| Formula | Symmetry | Functional | Result |
|---|---|---|---|
| BaIn₄ intermetallic | I4/mmm | r2SCAN+rVV10 | width of the spectral range with hyperbolic behavior 0.17 eV; chroma 4; lightness L* 82; a* (redness/greenness) 0.00; b* color value (+ yellow, − blue) -4; minimum plasma energy over polarizations 2.53 eV |
| PdGa₂ intermetallic | Fm3̄m | r²SCAN | width of the spectral range with hyperbolic behavior 0.00 eV; chroma 16; lightness L* 84; a* (redness/greenness) 7; b* color value (+ yellow, − blue) 15; minimum plasma energy over polarizations 8.66 eV |
| ThCo₂Si₂ (thorium cobalt silicide) | I4/mmm | r2SCAN+rVV10 | width of the spectral range with hyperbolic behavior 0.00 eV; chroma 2; lightness L* 70; a* (redness/greenness) -1; b* color value (+ yellow, − blue) -1; minimum plasma energy over polarizations 3.82 eV |
| Na₇Pd₄As (sodium palladium arsenide) | P3m1 | r²SCAN | width of the spectral range with hyperbolic behavior 0.00 eV; chroma 3; lightness L* 80; a* (redness/greenness) 0.00; b* color value (+ yellow, − blue) 3; minimum plasma energy over polarizations 1.96 eV |
| Y2AlGe2 | P4/mbm | r²SCAN | width of the spectral range with hyperbolic behavior 0.00 eV; lightness L* 79; minimum plasma energy over polarizations 3.03 eV; fraction of incident solar radiation absorbed by a flat surface 47 %; quasi-static Q_LSPR (−ε1/ε2) at 800 nm 0.00; R at 800 nm 49 % |
| ZnInN (zinc indium nitride) | P4/nmm | r2SCAN+rVV10 | width of the spectral range with hyperbolic behavior 1.06 eV; chroma 8; lightness L* 71; a* (redness/greenness) 6; b* color value (+ yellow, − blue) 5; minimum plasma energy over polarizations 1.32 eV |
| C15 ThRu₂ | - | r²SCAN | width of the spectral range with hyperbolic behavior 0.00 eV; chroma 2; lightness L* 81; a* (redness/greenness) 1; b* color value (+ yellow, − blue) 1; minimum plasma energy over polarizations 3.01 eV |
| YCo2Si2 | I4/mmm | r²SCAN | width of the spectral range with hyperbolic behavior 0.00 eV; chroma 7; lightness L* 71; a* (redness/greenness) 7; b* color value (+ yellow, − blue) 0.00; minimum plasma energy over polarizations 3.45 eV |